Computed values

When InMnAgTe$_3$ (P1, triclinic) ((100) biaxial strain, ε = -3%) is calculated with r²SCAN, the unit-cell parameter a is 4.642 Å, the b is 6.252 Å, the c lattice constant is 7.620 Å, the D$_{calc}$ is 5.651 g/cm^3, the average nearest-neighbour interatomic distance is 2.716 Å and the shortest Ag–neighbor distance in the first coordination shell is 2.746 Å.
We ran r2SCAN+rVV10 and r2SCAN on BaTeS$_2$ (Imm2, orthorhombic) and found that its highest longitudinal piezoelectric constant e is 0.42 C m⁻², its hydrostatic d coefficient magnitude is 17.6 pC/N, its maximum longitudinal piezoelectric voltage coefficient is 407 mV m/N, its highest thickness coupling coefficient k_t² is 4.3 %, its highest electromechanical coupling k² in the thickness-shear mode is 12.9 % and its max. e31,f (clamped film) is 0.61 C m⁻².